CsDyCdTe₃(0 1 0) surface (space group Cmcm, no. 63), outermost layer a half-occupied layer of Cs, subsurface 2 Te, from the bulk band edges by r2SCAN+rVV10 (remark: 4f levels left out) → surface ionization energy 2.84 eV
wollastonite (CaSiO3) (space group P-1), (10-1) surface, ending in O (out of Ca2O) over 2 Ca (out of Ca2O) and O, from the bulk band edges by HSE06 hybrid DFT → surface ionization energy 6.79 eV
RbBiZnTe3 (space group Cmcm), (010) surface by r2SCAN+rVV10 → surface ionization energy 3.55 eV
α-sodium monouranate(1 0 0) surface, outermost layer O, subsurface O and Na, from the bulk band edges by r2SCAN meta-GGA → surface ionization energy 6.20 eV